Calculated properties

When CuFe7 (#225) is calculated with PBEsol+DMFT, the maximum long-time d-shell magnetic moment in the paramagnetic phase is 1.875 μB, the max. instantaneous d moment is 2.430 μB and the quasiparticle mass renormalization is 4.794.

When In2PtPdZr2Mg2 (#115) is calculated with PBEsol+DMFT, the maximum long-time d-shell magnetic moment in the paramagnetic phase is 0.000 μB, the max. instantaneous d moment is 0.706 μB and the quasiparticle mass renormalization is 1.004.